First-principles data

Mg3Te2S (Cc) | r²SCAN | lowest optical phonon at the zone centre (negative if imaginary) 47.41 cm⁻¹ | mean electronic relative permittivity 4.699 | long-wavelength refractive index (mean over directions) 2.168
GaAl2N3 (P6_3mc) | r²SCAN | lowest optical phonon at the zone centre (negative if imaginary) 92.69 cm⁻¹ | mean lattice thermal conductivity at 300 K 160.5 W/(m K) | lattice thermal conductivity across the c axis at 300 K 192.8 W/(m K) | lattice thermal conductivity along the c axis at 300 K 96.08 W/(m K) | mean lattice thermal conductivity at 300 K with a single isotope of each element 168.3 W/(m K)
In2PdNi (P4/mmm), sheared by +2.25% between the [001] and [100] axes | HSE06 | lowest optical phonon at the zone centre (negative if imaginary) 57.24 cm⁻¹
Hf2Sn2O (P4/mmm) | PBEsol | lowest optical phonon at the zone centre (negative if imaginary) 25.17 cm⁻¹
InGa2P3 (I-4m2), -2.4% (001) biaxial strain | r²SCAN | lowest optical phonon at the zone centre (negative if imaginary) 74.48 cm⁻¹ | mean lattice thermal conductivity at 300 K 52.04 W/(m K) | lattice thermal conductivity across the c axis at 300 K 58.30 W/(m K) | mean lattice thermal conductivity at 300 K with a single isotope of each element 54.57 W/(m K)
ScIn3GaN5 (R3m), -1.5% biaxial strain in the (0001) plane | PET-MAD-S 1.6+D3(BJ) (machine-learned potential) | lowest optical phonon at the zone centre (negative if imaginary) 49.31 cm⁻¹
BiVO4 (BVO) (Pbcn) | PBEsol | lowest optical phonon at the zone centre (negative if imaginary) 31.76 cm⁻¹ | mean electronic relative permittivity 6.343 | long-wavelength refractive index (mean over directions) 2.518 [expt.: refractive index = 2.51 (pucherite, at 671 nm, greatest principal value)]
Bi4Te3 (R-3m) | MACE-MPA-0+D3(BJ) (machine-learned potential) | lowest optical phonon at the zone centre (negative if imaginary) 16.04 cm⁻¹
Sr3Sc2Cu2O5Se2 (I4/mmm) | MACE-MPA-0+D3(BJ) (machine-learned potential) | lowest optical phonon at the zone centre (negative if imaginary) -47.50 cm⁻¹
Cd6HgTe7 (R3m) | PET-OMat-S (machine-learned potential) | lowest optical phonon at the zone centre (negative if imaginary) 14.75 cm⁻¹ | mean lattice thermal conductivity at 300 K 2.503 W/(m K) | lattice thermal conductivity across the c axis at 300 K 2.535 W/(m K) | lattice thermal conductivity along the c axis at 300 K 2.440 W/(m K) | mean lattice thermal conductivity at 300 K with a single isotope of each element 2.527 W/(m K)
Sr2Al3 (Fdd2) | PBEsol | lowest optical phonon at the zone centre (negative if imaginary) 62.89 cm⁻¹ | electron-phonon coupling constant λ 0.654 | electrons' mean free path at 300 K 2.669 nm
Hf2Ti3Mn (R-3m) | MACE-MPA-0 (machine-learned potential) | lowest optical phonon at the zone centre (negative if imaginary) 73.12 cm⁻¹
AgAuAl2O4 (P-6m2), ε_[0001] = +2%, uniaxial | r²SCAN | lowest optical phonon at the zone centre (negative if imaginary) 58.12 cm⁻¹ | mean lattice thermal conductivity at 300 K 32.78 W/(m K) | lattice thermal conductivity across the c axis at 300 K 38.01 W/(m K) | lattice thermal conductivity along the c axis at 300 K 22.32 W/(m K) | mean lattice thermal conductivity at 300 K with a single isotope of each element 33.00 W/(m K)
ZrTiTe4 (P2/m), +2.4% biaxial strain in the (100) plane | r2SCAN+D3(BJ) | lowest optical phonon at the zone centre (negative if imaginary) 74.53 cm⁻¹
SrThBr6 (R-3) | r²SCAN | lowest optical phonon at the zone centre (negative if imaginary) 36.84 cm⁻¹ | mean electronic relative permittivity 3.155 | long-wavelength refractive index (mean over directions) 1.776 | birefringence (extraordinary less ordinary index) 0.007
MgScTi (P4/nmm) | MACE-MPA-0 (machine-learned potential) | lowest optical phonon at the zone centre (negative if imaginary) 91.49 cm⁻¹
LiC2N3 (Cmcm) | rVV10 | lowest optical phonon at the zone centre (negative if imaginary) 41.32 cm⁻¹
LaScPt2 (Amm2) | HSE06 | lowest optical phonon at the zone centre (negative if imaginary) 58.87 cm⁻¹
CdHg3ZnSe5 (Imm2) | PET-OMAD-S (machine-learned potential) | lowest optical phonon at the zone centre (negative if imaginary) 16.92 cm⁻¹
NiAs-type magnesium telluride (P6_3/mmc), +1.5% (0001) biaxial strain | PBEsol | lowest optical phonon at the zone centre (negative if imaginary) 92.29 cm⁻¹ | mean electronic relative permittivity 9.109 | long-wavelength refractive index (mean over directions) 3.018 | birefringence (extraordinary less ordinary index) 0.018
Hg4SSe2Te (I-42m) | PET-MAD-S 1.6+D3(BJ) (machine-learned potential) | lowest optical phonon at the zone centre (negative if imaginary) 18.24 cm⁻¹
SrCaPb2TeS3 (Pm) | PBEsol | lowest optical phonon at the zone centre (negative if imaginary) 25.44 cm⁻¹ | mean electronic relative permittivity 8.397 | long-wavelength refractive index (mean over directions) 2.898
A15 Ta3Au (Pm-3n), -0.5% (001) biaxial strain | PBEsol | lowest optical phonon at the zone centre (negative if imaginary) 73.83 cm⁻¹
tetragonal strontium hafnate, -0.75% (110) biaxial strain | PBEsol | lowest optical phonon at the zone centre (negative if imaginary) -90.17 cm⁻¹ | mean electronic relative permittivity 4.486 | long-wavelength refractive index (mean over directions) 2.118
LaCu2Ni3 (P6/mmm) | MACE-MPA-0 (machine-learned potential) | lowest optical phonon at the zone centre (negative if imaginary) 52.62 cm⁻¹
SrHN (I4mm) | r²SCAN | lowest optical phonon at the zone centre (negative if imaginary) 216.4 cm⁻¹ | mean electronic relative permittivity 4.148 | long-wavelength refractive index (mean over directions) 2.037 | birefringence (extraordinary less ordinary index) -0.073
Rb2CdF2Br2 (I4/mmm), at the lattice parameters of Rb2CdF2Cl2 | WC | lowest optical phonon at the zone centre (negative if imaginary) 41.59 cm⁻¹
TlCl2Br (Cm), 3 GPa | SevenNet-l3i5+D3(BJ) (machine-learned potential) | lowest optical phonon at the zone centre (negative if imaginary) 32.01 cm⁻¹
CsLiGeF6 (P312) | PBEsol | lowest optical phonon at the zone centre (negative if imaginary) 49.75 cm⁻¹ | mean electronic relative permittivity 2.009 | long-wavelength refractive index (mean over directions) 1.417 | birefringence (extraordinary less ordinary index) 0.012
Y2InBiO7 (Ama2) | PBEsol | lowest optical phonon at the zone centre (negative if imaginary) 72.65 cm⁻¹ | mean electronic relative permittivity 5.332 | long-wavelength refractive index (mean over directions) 2.309
BaMgBiF (P4/nmm), +2% (001) biaxial strain | PBEsol | lowest optical phonon at the zone centre (negative if imaginary) 55.84 cm⁻¹
Cd2Cu4S5Se (P3m1) | PET-OMat-S (machine-learned potential) | lowest optical phonon at the zone centre (negative if imaginary) 24.40 cm⁻¹